First-principles data

[r²SCAN with HSE06 band edges] Sn2Ba3 in P4_32_12, boron substitutional on tin, under the most favorable growth conditions for the defect: formation energy with Fermi level in mid gap = 3.44 eV
[r2SCAN] Al6Mn2YLa in Fm-3m: bulk modulus = 93 GPa